With r2SCAN+U, we obtain for trigonal CrTiTaO6 (P-31c, #163) a largest spin moment within a sphere of 2.49 μB, a mean spin splitting in the top 1 eV of filled states of 0.007 eV, a mean spin splitting in the bottom 1 eV of empty states of 0.015 eV and a best other order less best altermagnet of 1.6 meV per magnetic atom.
With DFT-r2SCAN, we obtain for V4Rh5In (P4/mmm) a largest spin moment within a sphere of 1.06 μB.
Calculations on tetragonal FeCu8 (I4/mmm, #139) with DFT-r2SCAN yield a largest spin moment within a sphere of 3.05 μB.
With r2SCAN+U, we obtain for monoclinic In2Cr3O8 (C2/m, #12) a largest spin moment within a sphere of 2.39 μB.
With DFT-r2SCAN, we obtain for hexagonal TaMoCo6 (P-6m2, #187) a largest spin moment within a sphere of 1.26 μB.
Calculations on orthorhombic ScTi2Al3 (Imma, #74) with DFT-r2SCAN yield a largest spin moment within a sphere of 0.96 μB.
Calculations on orthorhombic CaMn2Al10 (Cmcm, #63) with DFT-r2SCAN yield a largest spin moment within a sphere of 2.59 μB and a best other order less best altermagnet of -66 meV per magnetic atom.
With r2SCAN+U+rVV10, we obtain for monoclinic CsKCuCl4 (P2_1/m, #11) a largest spin moment within a sphere of 0.60 μB.